Simulation summary

Formula & Symmetry & System & Method & Remark & Calculated band gap energy at the crystal face [eV] \\
\hline
Pb(AsF6)F & P-1 & (011) surface, ending in PbF over F & r²SCAN+rVV10 & - & 5.01 \\
LiSm2OsO6 & P21/c & (011) surface, ending in half a plane of Li over O & r2SCAN & 4f levels left out & 1.09 \\
RbBaTaS4 & Pnma & (101) surface, ending in 2 S over Rb & r²SCAN+rVV10 & - & 2.35 \\
CsGaTe2 & C2/c & (11-1) surface, ending in Cs over Te and Cs2Te2 & r²SCAN+rVV10 & - & 0.42 \\
Y(SO4)(OH) & P21/c & (100) surface, ending in OH over O and O & r2SCAN & - & 5.35 \\
C₁₈H₁₆CdN₁₄O₂ (01-1) & P-1, no. 2 & outermost layer H₂N, subsurface HN & r²SCAN+rVV10 & - & 3.55 \\